Computed values

| formula | space group | method | result |
|---|---|---|---|
| AlSn2 | I4/mmm, no. 139 | PET-OMat-S (machine-learned potential) | conventional cell volume (Z = 2) 146.3 Å³ |
| ZrS2 | Pca21 | DFT (PBEsol) | volume of the unit cell (Z = 4) 233.3 Å³; volume per atom 19.44 Å³ |
| Cu3MgB | Pm-3m, no. 221 | MACE-MPA-0 (machine-learned potential) | cell volume 63.62 Å³; number of formula units Z 1 |
| RbKFeCl4 | P21 | r²SCAN+U+rVV10 | unit cell volume 412.9 Å³; number of atoms in the cell 14 |
| AuAlS2 | I-42d | MS0 | unit cell volume 329.7 Å³; number of atoms in the cell 16 |
| WNi2O5 | P-1, no. 2 | r²SCAN+rVV10 | volume of the unit cell 164.5 Å³; number of formula units Z 2 |
| Al6RhIr | C2/m, no. 12 | PET-MAD-S 1.6 (machine-learned potential) | volume of the conventional unit cell 489.1 Å³; number of atoms in the cell 32 |
| Li2MgSbS4 | I-42m, no. 121 | DFT (PBEsol) | volume of the conventional unit cell 359.0 Å³; number of formula units Z 2; volume per atom 22.44 Å³ |
| Ni3P | P63/mmc | SevenNet-l3i5 (machine-learned potential) | unit cell volume 83.72 Å³; number of formula units Z 2; volume per atom 10.46 Å³ |
| Sn4SrNa2 | C2/c, no. 15 | DFT (PBE) | volume of the unit cell 864.4 Å³; number of formula units Z 4; volume per atom 30.87 Å³ |
| NbScCaBaO6 | F-43m, no. 216 | MACE-MPA-0 (machine-learned potential) | unit cell volume (Z = 4) 554.8 Å³ |
| ZnCd2O3 | C2/m, no. 12 | MACE-MPA-0 (machine-learned potential) | cell volume V (24 atoms) 298.9 Å³ |